DFT results

BaIrSnO₆ (barium iridium tin oxide) (P312); DFT (LDA) (remark: not the ground state; doubtful); unit cell volume 135.3 Å³; number of formula units Z 1; volume per atom 15.04 Å³
La-Ag-Ga compound La₄Ag₃Ga (P4/mmm); DFT (r2SCAN); unit cell volume (Z = 1) 220.3 Å³